Simulation summary

Q: What does rev-vdW-DF2 give for NbMo3Se6Te2 (P3m1, No. 156)?
A: The average volume per atom is 21.9 Å³/atom.

Task: estimate the r2SCAN result for Rh3Zn5 (I4/mmm, No. 139).
Answer: average volume per atom 13.4 Å³/atom